Simulation summary

## Sc₆MgPt₅ (space group #71)
r²SCAN results
cell volume V: 437.3 Å³
number of formula units Z: 2

## 1:2 ordered perovskite barium calcium tantalate
r²SCAN+SOC results
cell volume V (15 atoms): 220.4 Å³

## InGaNAs (space group #26)
PBEsol results
cell volume V (8 atoms): 147.9 Å³

## CdSnAsSb (space group #24)
r²SCAN results
cell volume V (16 atoms): 505.5 Å³

## TaSbO4 (space group Pna21)
r²SCAN results
cell volume V: 325.2 Å³
number of formula units Z: 4

## cubic perovskite barium ruthenate (space group #221)
AM05 results
cell volume V: 63.31 Å³
number of formula units Z: 1

## RbNbOCl₄ (space group #75)
r²SCAN results
cell volume V (7 atoms): 193.8 Å³

## TlSn2SbO8 (space group Cmmm)
r²SCAN results
cell volume V: 299.5 Å³
number of formula units Z: 2